Calculated properties

Cs<sub>2</sub>Ga<sub>6</sub>Ge<sub>3</sub>S<sub>14</sub> (P-3m1) was studied in HSE06, where its calculated direct gap E<sub>g</sub>^dir equals 2.96 eV and its calculated E<sub>g</sub>^SOC equals 2.37 eV. Within r²SCAN+U, Mg(VO)<sub>2</sub>(PO<sub>4</sub>)<sub>2</sub> (C2/m) (at 600 K) is found to have an intragranular κ<sub>lat</sub> along the a axis (grain size 100 nm) of 2.6 W/m·K, a lattice thermal conductivity κ<sub>L</sub> of an individual 100 nm crystallite along the b axis of 3.9 W/m·K and a c-axis κ<sub>ph</sub> within one 100 nm crystallite of 3.4 W/m·K. Al<sub>2</sub>GeBr<sub>8</sub> (C2/m) was studied in r²SCAN+rVV10, where its calculated direct gap E<sub>g</sub>^dir equals 3.80 eV. ThCoGa (P-62m) was studied in r2SCAN, where its electric field gradient (EFG) V<sub>zz</sub> at thorium nuclei equals 35.8 ×10²¹ V/m², its EFG asymmetry (Th) equals 0.18, its magnitude of C<sub>Q</sub>(Th) equals 2691 MHz, its highest nuclear quadrupole resonance frequency of thorium equals 802 MHz, its electric field gradient (EFG) V<sub>zz</sub> at gallium nuclei equals -5.68 ×10²¹ V/m² and its EFG asymmetry (Ga) equals 0.25. Within r²SCAN+rVV10, P63/mmc C(0001) on R-3 Y6WO12(10-11) (remark: this method failed a lab check: work of separation) is found to have a work of separation W<sub>sep</sub> of 0.38 J m-2. Within r2SCAN, Pb replacing Bi in La<sub>4</sub>BiAsSe<sub>2</sub> (P2/m) (25% Pb) is found to have an average DOS within approximately ±0.4 eV of the Fermi level of 0.422 states/eV per atom. Within a hydrogen-like model (on r²SCAN's band mass), interstitial Mg in Si2BAs (I-42d) (remark: a hydrogen-like estimate) is found to have a depth of the donor charge transition level from the CBM of 0.03 eV and a deepest defect energy level (above the VBM or below the CBM, whichever is closer) of 0.12 eV. Within r2SCAN, InAl<sub>2</sub>P<sub>2</sub>Sb (Cm) is found to have a m<sub>e</sub>* of 0.21 m_0. Within HSE06, the CdHgS<sub>2</sub>(110) surface (I-42d) (4.1 Å film) is found to have a valence band maximum below the vacuum level of 6.29 eV. LaPd<sub>7</sub>Cu<sub>5</sub> (Imm2) was studied in r2SCAN, where its ε<sub>2</sub> at 3 eV excluding the intraband (Drude) term equals 15 and its ε<sub>2</sub> at 5 eV excluding the intraband (Drude) term equals 5.7. Within r²SCAN+U, the CoSn(BO<sub>3</sub>)<sub>2</sub>(01-12) surface (R-3) (terminated by a half-occupied layer of B<sub>2</sub>O<sub>2</sub>, with 2 O beneath) is found to have an on-site magnetic moment μ of the outermost Co atoms of 2.61 Bohr magnetons. Within r2SCAN, Sc4Pd3Ga (R-3m) is found to have a dip position in the reflection spectrum of 440 nm and a dip reflectivity R<sub>dip</sub> of 27 %. Within r²SCAN shifted to the HSE06 gap, Li3NpO4 (I4/mmm) is found to have a refractive index extrapolated to infinite wavelength of 1.95, an electronic contribution to the dielectric constant of 3.79, a 589 nm refractive index of 1.98, a static electronic birefringence of 0.126, a Δn at 589 nm of 0.126 and an Abbe number V<sub>d</sub> of 34. Within PBEsol, the CoVO<sub>4</sub>(100) surface (Cmcm) (8.1 Å film) (remark: doubtful) is found to have a largest single-site spin moment (m<sub>max</sub>) of 0.609 Bohr magnetons. Within r²SCAN+rVV10, RbBaInP<sub>2</sub> (C2/m) is found to have an energy above hull (E<sub>hull</sub>) of 69 meV/atom, a cohesive energy E<sub>c</sub> of 3.32 eV/atom and a density of 4.07 g cm⁻³. Within r2SCAN, La<sub>2</sub>Pt<sub>4</sub>GaGe<sub>3</sub> (P-4m2) is found to have an electric field gradient (EFG) V<sub>zz</sub> at lanthanum nuclei of 3.70 ×10²¹ V/m², an EFG asymmetry (La) of 0.58, a magnitude of C<sub>Q</sub>(La) of 18.4 MHz, a highest nuclear quadrupole resonance frequency of lanthanum of 3.81 MHz, an electric field gradient (EFG) V<sub>zz</sub> at gallium nuclei of -4.62 ×10²¹ V/m² and an EFG asymmetry (Ga) of 0.00. Sr<sub>6</sub>P<sub>3</sub>N (R-3) (at 300 K) was studied in r²SCAN+rVV10, where its phononic part of the thermal conductivity for heat flow along the crystallographic a axis equals 2.5 W/m·K, its lattice thermal conductivity along [010] equals 2.5 W/m·K and its κ<sub>L</sub> along c equals 2.4 W/m·K. Sr<sub>6</sub>Bi<sub>2</sub>AsSe (P2<sub>1</sub>/c) was studied in r²SCAN+rVV10, where its g(E<sub>F</sub>) equals 0.26 per eV per atom. Sr<sub>2</sub>PdAl (R3m) was studied in optB86b-vdW, where its net magnetization equals 0.00 μB/atom. Within r²SCAN+rVV10, BCTSe (Ama2) is found to have a root mean square displacement (RMSD) of Sn along the crystallographic a axis at 298 K of 0.099 Å, a b-axis RMS displacement of Sn at 298 K of 0.112 Å, a root-mean-square displacement of tin along the c axis at 298 K of 0.099 Å, a root mean square displacement (RMSD) of Se along the crystallographic a axis at 298 K of 0.103 Å, a b-axis RMS displacement of Se at 298 K of 0.114 Å and a root-mean-square displacement of selenium along the c axis at 298 K of 0.106 Å. Within r²SCAN+rVV10, Ga2TeSe2 (Cc) is found to have an energy above hull (E<sub>hull</sub>) of 29 meV/atom, a cohesive energy E<sub>c</sub> of 3.36 eV/atom, a density of 5.23 g cm⁻³ and a formation enthalpy with spin-orbit coupling of -0.567 eV/atom. CaNbSbO<sub>6</sub> (P-31c) (at 300 K) was studied in r2SCAN, where its median group velocity of heat-carrying phonons along the direction of highest thermal conductivity equals 2.6 km/s and its median heat-carrier lifetime in the most thermally conductive direction equals 8.7 ps. CB electrons in ammonium tetrafluorogallate (I4/mcm) was studied in r²SCAN with spin–orbit coupling, where its thermoelectric power at 900 K and a carrier density of 1e+18 cm⁻³ equals -553 μV/K, its thermoelectric power at 900 K and a carrier density of 1e+19 cm⁻³ equals -356 μV/K and its thermoelectric power at 900 K and a carrier density of 1e+20 cm⁻³ equals -171 μV/K. SrRuVO6 (P3) was studied in r²SCAN shifted to the HSE06 gap, where its refractive index extrapolated to infinite wavelength equals 2.33, its electronic contribution to the dielectric constant equals 5.42, its 589 nm refractive index equals 2.51, its static electronic birefringence equals 0.379, its Δn at 589 nm equals 0.524 and its direct absorption edge (α = 1 μm⁻¹) equals 2.64 eV. the SrMg<sub>2</sub>Au<sub>4</sub>(111) surface (I4/mmm) was studied in r2SCAN, where its surface formation energy equals 0.86 J m-2. TaPd (P4/nmm) was studied in r2SCAN, where its Ta-5d N(E<sub>F</sub>) per eV per Ta atom equals 0.58 and its Pd-4d N(E<sub>F</sub>) per eV per Pd atom equals 0.13. Sc<sub>6</sub>RuIr<sub>5</sub> (Cmmm) was studied in r2SCAN, where its intraband plasma frequency equals 4.71 eV, its RMS Fermi velocity equals 8.20 ×10⁵ m/s, its resistivity–mean free path product (ρλ) equals 19.0 ×10⁻¹⁶ Ω m², its ω<sub>p</sub>,min equals 4.67 eV, its maximum Drude plasma frequency equals 4.75 eV and its ρ × λ (best axis) equals 18.4 ×10⁻¹⁶ Ω m². Within r²SCAN+D3(BJ), C<sub>7</sub>H<sub>7</sub>Cl<sub>2</sub>CuN<sub>7</sub> (P-1) (at 1.5 GPa) is found to have a lowest ω<sub>opt</sub>(Γ) (< 0 if imaginary) of 34.53 1/cm. Ag<sub>5</sub>Ga (C2/m) was studied in r2SCAN (remark: metallic, and in good metals electrons carry most of the heat), where its Pugh ratio (K/G) equals 4.83, its longitudinal sound velocity equals 3.59 km/s, its shear sound velocity equals 1.45 km/s, its average sound speed v<sub>avg</sub> equals 1.64 km/s, its characteristic Debye temperature Θ equals 189 K and its minimum lattice thermal conductivity equals 0.54 W/m·K. YNiPuO<sub>6</sub> (P-31c) was studied in r²SCAN+U, where its energy above hull (E<sub>hull</sub>) equals 126 meV/atom and its density equals 6.92 g cm⁻³. Within PET-OMAD-S (machine-learned potential), La2Pd2GeAs (P-6m2) (at 2 GPa) is found to have a lowest ω<sub>opt</sub>(Γ) (< 0 if imaginary) of -49.61 1/cm. BaAu<sub>2</sub>Si<sub>2</sub> (Fddd) was studied in r2SCAN, where its ε<sub>2</sub> at 0.5 eV excluding the intraband (Drude) term equals 55, its ε<sub>2</sub> at 0.75 eV excluding the intraband (Drude) term equals 41, its ε<sub>2</sub> at 1 eV excluding the intraband (Drude) term equals 28, its ε<sub>2</sub> at 1.25 eV excluding the intraband (Drude) term equals 17, its ε<sub>2</sub> at 1.5 eV excluding the intraband (Drude) term equals 16 and its ε<sub>2</sub> at 2 eV excluding the intraband (Drude) term equals 14.